Task: estimate the r2SCAN+rVV10 result for InPbAsI₂ [P6̄m2].
Answer: volume of the unit cell 206.9 Å³ and number of atoms in the cell 5

Task: estimate the DFT (PBEsol) result for NaLiNb₂Te₄ [P3̄m1].
Answer: volume of the unit cell 186.8 Å³, number of formula units Z 1 and volume per atom 23.35 Å³

Q: What does r2SCANh give for Mg₂Sn₂(SO₄)₅(SeO₄) [P1]?
A: The volume of the unit cell is 460.7 Å³, the number of formula units Z is 1 and the volume per atom is 13.55 Å³.

Q: What does MACE-MPA-0 (machine-learned potential) give for Zr₄Co [Ibam]?
A: The volume of the unit cell (Z = 4) is 410.6 Å³.

Q: What does HSE06 hybrid DFT give for Na₃InF₆ [Fm3̄m]?
A: The volume of the unit cell (40 atoms) is 608.4 Å³.

Q: What does PET-OMat-S (machine-learned potential) give for Co₈Li₃ZnGe₄ [I4/mmm]?
A: The volume of the unit cell (32 atoms) is 371.3 Å³.

Q: What does r2SCAN+D4 give for Ga₂SeS [P2/m]?
A: The volume of the unit cell is 185.8 Å³ and the number of formula units Z is 2.

Task: estimate the r2SCAN+U+rVV10 result for NiSn2O5 [Pm].
Answer: volume of the unit cell 907.2 Å³, number of formula units Z 10 and volume per atom 11.34 Å³

Task: estimate the r2SCAN+D3(BJ) result for WHfMo₂S₈ [P6̄m2].
Answer: volume of the unit cell 226.2 Å³ and number of formula units Z 1

Q: What does r2SCAN+U give for Mg2Cr3O8 [P63mc]?
A: The volume of the unit cell (26 atoms) is 270.1 Å³.

Q: What does MACE-MPA-0+D3(BJ) (machine-learned potential) give for MgHgO₂ [R3̄m]?
A: The volume of the unit cell (hexagonal axes) is 162.4 Å³, the number of formula units Z is 3 and the volume per atom is 13.53 Å³.

Q: What does PET-OMat-S (machine-learned potential) give for MgHg₆Se₅Te₂ [R3m]?
A: The volume of the unit cell (hexagonal axes) is 1349 Å³ and the number of atoms in the cell is 42.

Q: What does DFT (PBE) give for GaAlNSb [Cm]?
A: The volume of the unit cell (16 atoms) is 303.9 Å³ and the volume per atom is 18.99 Å³.

Task: estimate the DFT (PBEsol) result for Nb₂InC MAX phase.
Answer: volume of the unit cell (Z = 2) 123.9 Å³ and volume per atom 15.49 Å³

Q: What does r2SCAN+rVV10 give for Na₂AuAsI₆ [R3]?
A: The volume of the unit cell (hexagonal axes, 30 atoms) is 1059 Å³ and the volume per atom is 35.31 Å³.

Task: estimate the r2SCAN meta-GGA result for B₂AsP [Pca2₁].
Answer: volume of the unit cell (Z = 8) 403.8 Å³

Task: estimate the DFT (PBEsol) result for BaGe₂Si₂ [P3̄m1].
Answer: volume of the unit cell 118.0 Å³ and number of atoms in the cell 5

Task: estimate the HSE06 hybrid DFT result for Sr₄TaSbN₂O₆ [Amm2].
Answer: volume of the unit cell (Z = 2) 411.0 Å³ and volume per atom 14.68 Å³

Task: estimate the r2SCAN meta-GGA result for γ-Ag₂WO₄ [Fd3̄m].
Answer: volume of the unit cell 815.9 Å³ and number of atoms in the cell 56

Q: What does HSEsol give for FrAu₃S₂ [C2]?
A: The volume of the unit cell is 880.1 Å³ and the number of formula units Z is 4.

Task: estimate the HSE06 hybrid DFT result for Na4MgIn2TiSe2S6 [C2/m].
Answer: volume of the unit cell (32 atoms) 665.9 Å³ and volume per atom 20.81 Å³

Task: estimate the EAM (force field) result for Ta₅Pt [C2/m].
Answer: volume of the unit cell 214.0 Å³ and number of formula units Z 2

Q: What does r2SCAN meta-GGA give for Ti₇Nb₈FeC₁₆ [P1̄]?
A: The volume of the unit cell (Z = 1) is 342.1 Å³ and the volume per atom is 10.69 Å³.

Q: What does r2SCAN meta-GGA give for Zr₃N₂ [Fddd]?
A: The volume of the unit cell is 1170 Å³ and the number of formula units Z is 16.

Q: What does DFT (PBEsol) give for Na₂ScSbSe₂S₂ [P2/m]?
A: The volume of the unit cell is 180.0 Å³ and the number of atoms in the cell is 8.

Q: What does revPBE+D3(BJ) give for Sn₅Ge₁₁ [P3m1]?
A: The volume of the unit cell is 421.7 Å³ and the number of formula units Z is 1.

Q: What does DFT-LDA give for InGa₄AlN₆ [Cm]?
A: The volume of the unit cell is 277.7 Å³ and the number of atoms in the cell is 24.

Task: estimate the PBE+D3 result for face-centered cubic Au.
Answer: volume of the unit cell 68.62 Å³ and number of atoms in the cell 4

Q: What does r2SCAN+D3(BJ)-ATM give for CsLuO₂ [P6₃/mmc]?
A: The volume of the unit cell (8 atoms) is 140.1 Å³.

Q: What does DFT (PBE) give for PrNiGe₂ [Cmcm]?
A: The volume of the unit cell is 307.0 Å³ and the number of atoms in the cell is 16.

Task: estimate the r2SCAN meta-GGA result for TiO₂ [P3₂21].
Answer: volume of the unit cell 177.1 Å³ and number of formula units Z 3

Q: What does r2SCAN meta-GGA give for BaAuSi [P2₁3]?
A: The volume of the unit cell (12 atoms) is 317.9 Å³.